Simulation summary

* barium metaantimonate (BaSb2O6) in P-31m, #162, Sb self-interstitial, under the most favorable growth conditions for the defect: r2SCAN with HSE06 band edges (remark: further charges may be stable) ΔEf(q = +5) with the Fermi energy at the VBM -9.15 eV, ΔEf(q = +3) with the Fermi energy at the VBM -5.77 eV, ΔEf(q = +2) with the Fermi energy at the VBM -2.77 eV, ΔEf(q = +1) with the Fermi energy at the VBM 0.44 eV, ΔEf(q = 0) with the Fermi energy at the VBM 5.20 eV
* anti-ReO3 cuprous nitride, substitutional Ag impurity at the Cu site, equilibrated with the crystal's decomposition phases: r2SCAN with HSE06 band edges ΔEf(q = 0) with the Fermi energy at the VBM 0.79 eV